DFT results

formula; symmetry; case; method; remark; result
Zn2RhO4; P4122, tetragonal; -; r2SCAN; -; formation energy -1.3 eV per atom
Cs5Hg19; I4/m, tetragonal; -; r2SCAN; -; "interband ε2 (3 eV) 13; interband ε2 (5 eV) 2.7"
Pd8AgTe2; Cm; -; r2SCAN; -; "field gradient Vzz (Ag) 3.95 ×10²¹ V/m²; field gradient's asymmetry (Ag) 0.03; field gradient Vzz (Te) 4.03 ×10²¹ V/m²; field gradient's asymmetry (Te) 0.69"
Ag6AuSb; P4/mmm, tetragonal; -; r2SCAN; -; "nearest neighbours (Ag–Ag) 2.85 Å; nearest neighbours (Ag–Au) 2.93 Å; nearest neighbours (Ag–Sb) 2.93 Å"
GeBr2F10(010) surface; P21/c, monoclinic; outermost layer F, subsurface F and Br, from the bulk band edges; r²SCAN+rVV10; -; surface electron affinity 5.0 eV
crystalline Cd3Pd–a-HfO2 interface; -; -; r²SCAN with HSE06 band edges; "a learned potential made the glass; doubtful"; hole barrier 3.997 eV
PbUO4; Pbcm; electrons; r²SCAN with spin–orbit coupling; "The undoped crystal's own electrons and holes change the coefficient by 10 μV/K or more up to 10¹⁸ per cm³ at 900 K, and the second set's often at heavier doping and lower temperature too. Those values hang on the gap, and on giving electrons and holes the same relaxation time. r2SCAN usually makes a gap too narrow. HSE06 gives these bands a gap of 2.77 eV; The electrons are so heavy that they may hop rather than move in bands, which the calculation assumes"; "Seebeck coefficient at 300 K (doping 1e+18 per cm³) -741 μV/K; Seebeck coefficient at 300 K (doping 1e+19 per cm³) -542 μV/K; Seebeck coefficient at 300 K (doping 1e+20 per cm³) -345 μV/K; Seebeck coefficient at 300 K (doping 1e+21 per cm³) -155 μV/K"
ScRuNiZn; F-43m, cubic; -; PBEsol; -; bulk modulus 158 GPa